Q: What does PBEsol+DMFT give for the (11-20) surface of IrCo in P-6m2 (t_film = 4.0 Å)?
A: The Sommerfeld coefficient γ is 50.36 mJ/(mol K²).

Task: estimate the r2SCAN result for Mg2Ni3Ga in R-3m.
Answer: formation energy relative to the convex hull 0.0 meV atom⁻¹, E_coh 3.70 eV/atom, D(E_F) 0.38 per eV per atom, bare Sommerfeld coefficient 5.34 mJ/(mol K²) and theoretical density 6.02 g/cc

Task: estimate the r²SCAN+rVV10 result for Y6SbAs2Se3 in C2/m.
Answer: formation energy relative to the convex hull 16 meV atom⁻¹, E_coh 5.49 eV/atom, D(E_F) 0.34 per eV per atom, bare Sommerfeld coefficient 9.5 mJ/(mol K²), theoretical density 5.78 g/cc and energy of formation including the spin-orbit interaction -1.903 eV/atom

Q: What does r2SCAN give for ScVPd6 in P4/mmm?
A: The formation energy relative to the convex hull is 0.0 meV atom⁻¹, the E_coh is 4.74 eV/atom, the D(E_F) is 0.50 per eV per atom, the bare Sommerfeld coefficient is 9.44 mJ/(mol K²) and the theoretical density is 10.1 g/cc.

Task: estimate the r2SCAN result for AgAuNb2Se4 in P-3m1.
Answer: formation energy relative to the convex hull 80 meV atom⁻¹, E_coh 4.35 eV/atom, D(E_F) 0.13 per eV per atom, bare Sommerfeld coefficient 2.40 mJ/(mol K²), theoretical density 7.75 g/cc and energy of formation including the spin-orbit interaction -0.686 eV/atom

Task: estimate the r2SCAN result for Hf3Pt12Au in P4/mmm.
Answer: formation energy relative to the convex hull 6 meV atom⁻¹, E_coh 6.54 eV/atom, D(E_F) 0.52 per eV per atom, bare Sommerfeld coefficient 19.5 mJ/(mol K²), theoretical density 19.9 g/cc and energy of formation including the spin-orbit interaction -0.849 eV/atom

Task: estimate the PET-OMAD-S (machine-learned potential) result for Zr2N2O in I4/mmm.
Answer: minimum optical phonon frequency ω_min at the Γ point (imaginary modes negative) 168.1 1/cm, average linear thermal expansion coefficient at room temperature 0.607 ppm/°C, average Grüneisen parameter at room temperature 0.154, constant-pressure heat capacity at room temperature 94.05 J/(mol K) and standard entropy at 298.15 K 95.95 J/(mol K)

Task: estimate the r2SCAN result for Pb2SrS3 in P-3m1.
Answer: minimum optical phonon frequency ω_min at the Γ point (imaginary modes negative) 41.09 1/cm, average linear thermal expansion coefficient at room temperature 19.81 ppm/°C, α_⊥c(300 K) 21.68 ppm/°C, linear expansion coefficient α_∥c at room temperature 16.07 ppm/°C, average Grüneisen parameter at room temperature 2.276 and constant-pressure heat capacity at room temperature 149.88 J/(mol K)